HSE06 gives Fe2Ni5Rh4 (space group C2/m, no. 12) a computed band gap of 0.00 eV.
r2SCAN+SOC predicts that Cs2FeCrS4 (space group Fddd) has a magnetic anisotropy constant of 0.013 MJ/m³ and a magnetic anisotropy energy of 0.0092 meV per magnetic atom.
r2SCAN predicts that Ca3N2 (space group C2/m) has an electronic permittivity by r2SCAN of 6.24.
PBEsol predicts that Mg3Cd3S4Te2 (space group P3m1) has a volume of 26.8 Å³/atom.
HSE06 gives TaW3 (space group Immm, no. 71) (biaxial ε∥ = +2%, (001) plane) a lowest optical phonon at the zone centre (negative if imaginary) of 154.6 cm⁻¹.
HSE06 predicts that EuMgSi (space group Pnma, no. 62) has a computed band gap of 0.00 eV.
r2SCAN gives CdK2O12Pu3 (space group P2/c, no. 13) an electron mass (along b) of 2.5 m_e and an electron mass (at 21° from the normal to the bc plane) of 9.4 m_e.
PBEsol predicts that AlInGa4P4Sb2 (space group P1) (remark: doubtful: it relaxed to a cell whose proportions differ from the given one's by over 8%) has a Vickers hardness (empirical estimate) of 5.978 GPa, a longitudinal speed of sound in a polycrystal of 5.125 km/s, a transverse speed of sound in a polycrystal of 2.922 km/s and an elastic Debye temperature of 337.5 K.
r2SCAN gives the (0 1 0) facet of Ruddlesden–Popper Co3La4O10 (space group P21/c, no. 14) (terminated by half a plane of O over O, pattern: 1 of 2 that end so) a surface energy of 1.25 J/m2.
HSE06 with r2SCAN's spin-orbit shift gives PtS2 on BiI3 a computed lower sheet's gap of 2.16 eV and a computed upper sheet's gap of 2.62 eV.
r2SCAN predicts that La3Si6N11 (space group P4bm) (remark: without LO-TO splitting) has a top optical phonon of 1144 cm-1.
r2SCAN gives K2InGaTe4 (space group C2) a volume of 38.6 Å³/atom.
SOGGA gives HfNi3 (space group Pm-3m, no. 221) (in the unit cell of HfIr3) a net moment of 0.00 μB/atom.
r2SCAN with HSE06 band edges predicts that the ZrIr2/AlSb(001) contact (remark: this method failed its lab check) has an electron barrier of 0.98 eV and a hole barrier of 0.59 eV.
r2SCAN+rVV10 gives La4N2SeTe2 (space group C2/m, no. 12) a mean on site force constant (La) of 145 N/m, a mean on site force constant (N) of 142 N/m, a mean on site force constant (Te) of 60 N/m and a mean on site force constant (Se) of 97 N/m.
r2SCAN, with a core hole gives Cu7Ge2 (space group P-62m, no. 189) (element: Cu) a mean Cu 2p3/2 binding energy with a core hole of 933.13 eV and a range of the Cu 2p3/2 binding energies over the sites of 0.40 eV.
r2SCAN+rVV10 predicts that Cl8RbTl2U (space group P2/m, no. 10) has a site moments (U) of 1.10 μB.
HSE06 predicts that MnO6Sn2 (space group P42/mnm, no. 136) has a computed least direct gap of 2.97 eV and a computed band gap with spin-orbit coupling of 2.47 eV.
r2SCAN gives CrRhPd6 (space group P4/mmm) a log moment slope with log volume of 1.04 and a hydrostatic bulk modulus of 180 GPa.
HSE06 gives NbO4Sb (space group C2/c, no. 15) an onset of strong absorption (10 per μm) of 3.366 eV, a reflectance at 589 nm of 19.16 %, a refractive index at 589 nm of 2.557, an extinction coefficient at 589 nm of 0.000, a refractive index at 193 nm of 2.425 and an extinction coefficient at 193 nm of 1.332. In the lab, NbO4Sb (stibiocolumbite, Pna21) shows a refractive index of 2.419 (at 589 nm, middle principal value, natural mineral, may contain Ta).
r2SCAN predicts that AuGa2LaZn (space group I-4m2, no. 119) has a field gradient Vzz (La) of 3.54 ×10²¹ V/m², a field gradient's asymmetry (La) of 0.00, a quadrupole coupling size (La) of 17.6 MHz, a highest NQR line (La) of 3.77 MHz, a field gradient Vzz (Zn) of -2.86 ×10²¹ V/m² and a field gradient's asymmetry (Zn) of 0.00.
r2SCAN with HSE06 band edges gives a Sr-site vacancy in F2O3Sr2Ti (space group P4/nmm, no. 129) (multiplicity 2, Wyckoff letter c, fractional position 0.25, 0.25, 0.4) (remark: further charges may be stable) a unpaired electrons (charge -1) of 1 and a unpaired electrons (charge -2) of 0.00.
r2SCAN predicts that Ir8NiRh2 (space group C2/m, no. 12) has an elastic constant (C11) of 625 GPa, an elastic constant (C12) of 236 GPa, an elastic constant (C13) of 170 GPa, an elastic constant (C22) of 541 GPa, an elastic constant (C23) of 240 GPa and an elastic constant (C33) of 618 GPa.
r2SCAN gives CrRaS3 (space group P63/mmc, no. 194) a field gradient Vzz (S) of -6.92 ×10²¹ V/m², a field gradient's asymmetry (S) of 0.22, a quadrupole coupling size (S) of 11.6 MHz and a highest NQR line (S) of 5.85 MHz.
MS0 predicts that silver zinc phosphate (space group I-4, no. 82) (biaxial ε∥ = -1.6%, (001) plane) has an energy relative to the unstrained cell of 1.429 meV/atom and a mean in-plane stress, positive in tension of -0.740 GPa.
r2SCAN+SOC predicts that holes in SrSnO3 (space group R-3c) has a highest power factor over relaxation time (300 K) of 23 ×10¹⁰ W/(m K² s), a highest power factor over relaxation time (600 K) of 47 ×10¹⁰ W/(m K² s) and a highest power factor over relaxation time (900 K) of 56 ×10¹⁰ W/(m K² s).
HSEsol gives Al3Co2Mg (space group P4/mmm, no. 123) (in the unit cell of MgRu2Al3) a computed band gap of 0.00 eV.
r2SCAN predicts that GaLa2NY (space group P4/mmm, no. 123) has a permittivity at 633 nm (ε1) of -2.4 and a permittivity at 633 nm (ε2) of 18.
r2SCAN+rVV10 gives W2C(010)/Ca2V2O7(100) (remark: this method failed a lab check: work of separation) a work of separation of 2.76 J/m².
r2SCAN with HSE06 band edges gives Co substituting for Al in Al2P4Sr3 (space group C2/c, no. 15) (growth conditions most conducive to defect formation) a formation energy with Fermi level at valence band top (charge +3) of 1.62 eV, a formation energy with Fermi level at valence band top (charge +2) of 1.19 eV, a formation energy with Fermi level at valence band top (charge +1) of 1.18 eV, a formation energy with Fermi level at valence band top (charge 0) of 1.43 eV, a formation energy with Fermi level at valence band top (charge -1) of 1.99 eV and a formation energy with Fermi level at valence band top (charge -2) of 3.69 eV.
HSE06 gives vanadium substituting for Hf in Ca2Hf7O16 (space group R-3, no. 148) (crystallographic site 3a located at 0, 0, 0) a transition level above valence band (+1/0) of 1.85 eV, a transition level below conduction band (+1/0) of 4.13 eV, a transition level above valence band (0/-1) of 2.87 eV, a transition level below conduction band (0/-1) of 3.10 eV, a transition level above valence band (-1/-2) of 4.55 eV and a transition level below conduction band (-1/-2) of 1.43 eV.
r2SCAN with HSE06 band edges gives a Ga-site vacancy in AlGaO3 (space group Pna21, no. 33) (crystallographic site 4a located at 0.18, 0.84, 0.19) a transition level above valence band (-2/-3) of 3.13 eV and a transition level below conduction band (-2/-3) of 2.15 eV.